Computed values

Al$_3$Ga$_2$BSb$_6$ (Cm, #8) by PBEsol -> volume of the conventional unit cell (24 atoms) 644.7 Å³
Ac$_2$NdCs$_3$Se$_6$ (C2/m, #12) by r2SCAN+rVV10 -> unit cell volume 884.2 Å³, number of formula units Z 2, volume per atom 36.84 Å³
RhLaN (P4/mmm, #123) by r2SCAN -> unit cell volume 53.88 Å³, number of formula units Z 1, volume per atom 17.96 Å³
AgCd2TlS4 (I-42m) by MACE-MPA-0 (machine-learned potential) -> unit cell volume 422.2 Å³, number of formula units Z 2
AlPSSe$_3$ (P1, #1) by HISS+SOC -> volume of the conventional unit cell (Z = 1) 153.3 Å³
MgCdO2 (P4/mmm) by PBE -> conventional cell volume 48.10 Å³, number of formula units Z 1
Al$_6$Sb$_2$PAs$_3$ (P31m, #157) by PET-MAD-S 1.6 (machine-learned potential) -> unit cell volume 294.9 Å³, number of formula units Z 1
BiTb$_2$K$_3$Te$_6$ (C2/m, #12) by r2SCAN+rVV10 -> conventional cell volume 853.0 Å³, number of formula units Z 2
Ni$_7$LuCa$_2$P$_3$ (I$\bar{4}$m2, #119) by PBEsol -> cell volume 369.7 Å³, number of formula units Z 2
V$_2$LuYO$_8$ (I$\bar{4}$m2, #119) by HISS -> unit-cell volume 309.1 Å³, number of atoms in the cell 24
Rh$_3$SrO$_6$ (C2/m, #12) by r2SCAN -> unit cell volume 276.2 Å³, number of formula units Z 2
TaInBe$_2$N$_4$ (I$\bar{4}$2m, #121) by r2SCAN+rVV10 -> volume of the conventional unit cell (16 atoms) 175.4 Å³, volume per atom 10.96 Å³